## orthorhombic CoFeV2P2 in Pmc2_1
DFT (r2SCAN) results
iron electric field gradient (Vzz): 1.38 ×10²¹ V/m²
asymmetry parameter η of the Fe EFG tensor: 0.49
cobalt electric field gradient (Vzz): -1.63 ×10²¹ V/m²
asymmetry parameter η of the Co EFG tensor: 0.58
magnitude of the Co quadrupole coupling constant: 16.6 MHz
highest NQR transition frequency for Co: 3.42 MHz

## tetragonal RhCs2Cl2F4 in I4/mmm
DFT (r2SCAN) results
chlorine electric field gradient (Vzz): 21.8 ×10²¹ V/m²
asymmetry parameter η of the Cl EFG tensor: 0.00
magnitude of the Cl quadrupole coupling constant: 43.0 MHz
highest NQR transition frequency for Cl: 21.5 MHz
fluorine electric field gradient (Vzz): 15.8 ×10²¹ V/m²
asymmetry parameter η of the F EFG tensor: 0.53

## tetragonal AgPrOSe in P4/nmm
DFT (r2SCAN) results
selenium electric field gradient (Vzz): 9.03 ×10²¹ V/m²
asymmetry parameter η of the Se EFG tensor: 0.00

## YScMg in I4mm
DFT (r2SCAN) results
magnesium electric field gradient (Vzz): -0.28 ×10²¹ V/m²
asymmetry parameter η of the Mg EFG tensor: 0.00
magnitude of the Mg quadrupole coupling constant: 1.33 MHz
highest NQR transition frequency for Mg: 0.399 MHz

## tetragonal Ga2CuTi3 in P4/mmm
DFT (r2SCAN) results
copper electric field gradient (Vzz): -3.83 ×10²¹ V/m²
asymmetry parameter η of the Cu EFG tensor: 0.02
magnitude of the Cu quadrupole coupling constant: 20.4 MHz
highest NQR transition frequency for Cu: 10.2 MHz
gallium electric field gradient (Vzz): -8.75 ×10²¹ V/m²
asymmetry parameter η of the Ga EFG tensor: 0.04

## orthorhombic Au3Si in Pmmn
DFT (r2SCAN) results
silicon electric field gradient (Vzz): 1.66 ×10²¹ V/m²
asymmetry parameter η of the Si EFG tensor: 0.96

## orthorhombic AuCu4Pt in Immm
DFT (r2SCAN) results
copper electric field gradient (Vzz): 2.21 ×10²¹ V/m²
asymmetry parameter η of the Cu EFG tensor: 0.14
magnitude of the Cu quadrupole coupling constant: 11.8 MHz
highest NQR transition frequency for Cu: 5.91 MHz

## NiV2O6 in P-31m
r²SCAN+U results
nickel electric field gradient (Vzz): -0.30 ×10²¹ V/m²
asymmetry parameter η of the Ni EFG tensor: 0.00
magnitude of the Ni quadrupole coupling constant: 1.17 MHz
highest NQR transition frequency for Ni: 0.583 MHz
vanadium electric field gradient (Vzz): 0.55 ×10²¹ V/m²
asymmetry parameter η of the V EFG tensor: 0.00

## monoclinic C7H6CoN4 in C2/c
r²SCAN+rVV10 results
cobalt electric field gradient (Vzz): 3.03 ×10²¹ V/m²
asymmetry parameter η of the Co EFG tensor: 0.79
magnitude of the Co quadrupole coupling constant: 30.8 MHz
highest NQR transition frequency for Co: 6.15 MHz

## triclinic C22H15NOS in P-1
r²SCAN+rVV10 results
oxygen electric field gradient (Vzz): 17.1 ×10²¹ V/m²
asymmetry parameter η of the O EFG tensor: 0.63
magnitude of the O quadrupole coupling constant: 10.6 MHz
highest NQR transition frequency for O: 2.98 MHz
nitrogen electric field gradient (Vzz): -7.23 ×10²¹ V/m²
asymmetry parameter η of the N EFG tensor: 0.34

## hexagonal Pt3La4Te in P6_3/mmc
DFT (r2SCAN) results
tellurium electric field gradient (Vzz): 6.06 ×10²¹ V/m²
asymmetry parameter η of the Te EFG tensor: 0.00

## Ba2Pd4InAs3 in P-4m2
DFT (r2SCAN) results
barium electric field gradient (Vzz): 2.46 ×10²¹ V/m²
asymmetry parameter η of the Ba EFG tensor: 0.67
magnitude of the Ba quadrupole coupling constant: 14.1 MHz
highest NQR transition frequency for Ba: 7.54 MHz
indium electric field gradient (Vzz): -5.70 ×10²¹ V/m²
asymmetry parameter η of the In EFG tensor: 0.00

## rhombohedral IrBiSr2O6 in R-3
DFT (r2SCAN) results
strontium electric field gradient (Vzz): 4.98 ×10²¹ V/m²
asymmetry parameter η of the Sr EFG tensor: 0.00
magnitude of the Sr quadrupole coupling constant: 36.7 MHz
highest NQR transition frequency for Sr: 6.12 MHz
asymmetry parameter η of the Bi EFG tensor: 0.00

## tetragonal Cs10Po4S in I4/m
r²SCAN+rVV10 results
polonium electric field gradient (Vzz): 1.88 ×10²¹ V/m²
asymmetry parameter η of the Po EFG tensor: 0.88
sulfur electric field gradient (Vzz): 0.038 ×10²¹ V/m²
asymmetry parameter η of the S EFG tensor: 0.00
magnitude of the S quadrupole coupling constant: 0.063 MHz
highest NQR transition frequency for S: 0.031 MHz

## monoclinic Al2Pt8Ge in C2/m
DFT (r2SCAN) results
aluminum electric field gradient (Vzz): 2.24 ×10²¹ V/m²
asymmetry parameter η of the Al EFG tensor: 0.29
magnitude of the Al quadrupole coupling constant: 7.94 MHz
highest NQR transition frequency for Al: 2.34 MHz
germanium electric field gradient (Vzz): -1.87 ×10²¹ V/m²

## Co5Ni in Cm
DFT (r2SCAN) results
nickel electric field gradient (Vzz): 1.18 ×10²¹ V/m²
asymmetry parameter η of the Ni EFG tensor: 0.49
magnitude of the Ni quadrupole coupling constant: 4.63 MHz
highest NQR transition frequency for Ni: 2.41 MHz

## cubic Sn2Pd21P6 in Fm-3m
DFT (r2SCAN) results
tin electric field gradient (Vzz): 0.00 ×10²¹ V/m²
phosphorus electric field gradient (Vzz): 1.92 ×10²¹ V/m²
asymmetry parameter η of the P EFG tensor: 0.00

## C30H32Cl2Cu2N6O2S2 in C2/m
r²SCAN+rVV10 results
chlorine electric field gradient (Vzz): -6.60 ×10²¹ V/m²
asymmetry parameter η of the Cl EFG tensor: 0.34
magnitude of the Cl quadrupole coupling constant: 13.0 MHz
highest NQR transition frequency for Cl: 6.65 MHz

## monoclinic FeCa5O6 in C2/m
r²SCAN+U results
iron electric field gradient (Vzz): 15.0 ×10²¹ V/m²
asymmetry parameter η of the Fe EFG tensor: 0.05

## tetragonal Cu2CaBS4 in I-42m
DFT (r2SCAN) results
calcium electric field gradient (Vzz): 0.60 ×10²¹ V/m²
asymmetry parameter η of the Ca EFG tensor: 0.00
magnitude of the Ca quadrupole coupling constant: 0.587 MHz
highest NQR transition frequency for Ca: 0.126 MHz
copper electric field gradient (Vzz): 1.67 ×10²¹ V/m²
asymmetry parameter η of the Cu EFG tensor: 0.00

## tetragonal Tl2YEu in P4/mmm
DFT (r2SCAN) results
europium electric field gradient (Vzz): -3.83 ×10²¹ V/m²
asymmetry parameter η of the Eu EFG tensor: 0.00
magnitude of the Eu quadrupole coupling constant: 83.7 MHz
highest NQR transition frequency for Eu: 25.1 MHz
yttrium electric field gradient (Vzz): 3.25 ×10²¹ V/m²
asymmetry parameter η of the Y EFG tensor: 0.00

## CoRu2B2 in P4/mbm
DFT (r2SCAN) results
cobalt electric field gradient (Vzz): -1.38 ×10²¹ V/m²
asymmetry parameter η of the Co EFG tensor: 0.00
magnitude of the Co quadrupole coupling constant: 14.0 MHz
highest NQR transition frequency for Co: 3.00 MHz
ruthenium electric field gradient (Vzz): -3.76 ×10²¹ V/m²
asymmetry parameter η of the Ru EFG tensor: 0.28

## Nb12Zn3Sn in Pmmm
DFT (r2SCAN) results
tin electric field gradient (Vzz): 1.51 ×10²¹ V/m²
asymmetry parameter η of the Sn EFG tensor: 0.74

## rhombohedral Ti3CrTe8 in R-3m
r²SCAN+rVV10 results
chromium electric field gradient (Vzz): -2.39 ×10²¹ V/m²
asymmetry parameter η of the Cr EFG tensor: 0.02
magnitude of the Cr quadrupole coupling constant: 8.67 MHz
highest NQR transition frequency for Cr: 4.33 MHz
titanium electric field gradient (Vzz): -2.81 ×10²¹ V/m²
asymmetry parameter η of the Ti EFG tensor: 0.05